Computed values

formula & symmetry & case & theory & remark & result \\
\hline
hexagonal Sr-Pt-Ga compound Sr2Pt7Ga12 & No. 174 & - & BEEF-vdW & - & volume 18.5 Å³ per atom \\
AuSn5Ge & R-3m & - & r2SCAN & - & volume 29.8 Å³ per atom \\
orthorhombic HfZr2RhAu2Al3 & No. 38 & - & r2SCAN & - & avg. Im ε_inter for λ from 800 to 2500 nm 32 \\
orthorhombic Mg2Pd2H (magnesium palladium hydride) & No. 64 & (001)-oriented surface & r2SCAN & - & WF 4.05 eV \\
TlGdW2O8 & C2/c & - & r2SCAN & - & volume 13.6 Å³ per atom \\
trigonal Hf2NbTe6 (hafnium niobium telluride) & No. 162 & P-31m ordering, 33% unlike pairs & HSE06+D3(BJ) & doubtful: it includes the strain energy of another functional's geometry & E − E(P-31m order, 67% unlike pairs) -7.009 meV atom⁻¹ \\
Cs2CoPu3O12 & R-3m & - & r2SCAN & - & volume 16.9 Å³ per atom \\
rhombohedral Ti4SnTe8 (titanium tin telluride) & No. 166 & - & r²SCAN+rVV10 & - & partial DOS of Ti 3d states at E_F per eV and Ti atom 1.46; partial DOS of Sn 5s states at E_F per eV and Sn atom 0.027; partial DOS of Sn 5p states at E_F per eV and Sn atom 0.14; partial DOS of Te 5s states at E_F per eV and Te atom 0.009; partial DOS of Te 5p states at E_F per eV and Te atom 0.12 \\
monoclinic TmP5 (thulium phosphide) & No. 11 & - & r2SCAN & - & ratio of bulk to shear moduli (K/G) 1.47; longitudinal elastic wave velocity (v_l) 5.56 km/s; shear wave velocity 3.32 km/s; average sound velocity 3.68 km/s; Θ_D 404 K; glass limit of κ_lat 0.93 W m-1 K-1 \\
rhombohedral EuGa2As2O7 & No. 155 & - & r2SCAN & - & phonon free energy at 50 K 63 meV atom⁻¹; phonon free energy at 100 K 60 meV atom⁻¹; phonon free energy at 200 K 47 meV atom⁻¹; phonon free energy at 298 K 26 meV atom⁻¹; phonon free energy at 600 K -76 meV atom⁻¹; phonon free energy at 1000 K -265 meV atom⁻¹ \\
orthorhombic Ba-Ir-In compound BaIr2In3 & No. 63 & - & r2SCAN & - & density of states at the Fermi level 0.45 per eV per atom \\
orthorhombic Hf2TaNbGe2 (hafnium tantalum niobium germanide) & No. 71 & applied [001]–[010] shear of +4.5% & PBEsol & - & calculated band gap 0.00 eV \\
hexagonal La-Pd compound LaPd5 & No. 191 & - & r2SCAN & - & Drude plasma energy ħΩ_p 3.88 eV; rms electron group velocity at E_F 3.11 ×10⁵ m/s; ρλ 12.1 ×10⁻¹⁶ Ω m²; smallest intraband plasma frequency 3.60 eV; max. plasma freq. 4.38 eV; figure of merit ρλ along the optimal transport axis 8.56 ×10⁻¹⁶ Ω m² \\
orthorhombic Ni-Ir compound NiIr & No. 62 & - & r2SCAN & - & volume 12.4 Å³ per atom \\
monoclinic Na2YTiS4 (sodium yttrium titanium sulfide) & No. 10 & - & r2SCAN & - & spontaneous magnetization 0.070 T \\
tetragonal RbAlF4 (rubidium aluminum fluoride) & No. 140 & - & r2SCAN & - & nearest-neighbour Al–F distance 1.75 angstrom; nearest-neighbour Rb–F distance 2.70 angstrom \\